DFT results

SrNb2Se6 (#162); DFT-r2SCAN; volume of the unit cell 256.6 Å³; number of formula units Z 1
MgSnS2 (#187); rev-vdW-DF2; conventional cell volume 235.7 Å³; number of formula units Z 2
Ta2Nb2MoC5 (#44); PET-OMat-S (machine-learned potential); volume of the unit cell (20 atoms) 223.3 Å³
CPb2 (#74); DFT (LDA); unit-cell volume (12 atoms) 272.4 Å³
Ca3Sc2Ta2Mo3O20 (#15); DFT-HSE06; cell volume V (120 atoms) 1469 Å³; volume per atom 12.24 Å³
Ti2RhPtAg2Al2 (#115); PET-OMat-S (machine-learned potential); cell volume V (Z = 1) 125.9 Å³
La2PtO5 (#84); DFT-r2SCAN; unit-cell volume 495.4 Å³; number of atoms in the cell 32
LaPrMg4 (F-43m); DFT-r2SCAN; cell volume 667.4 Å³; number of formula units Z 4; volume per atom 27.81 Å³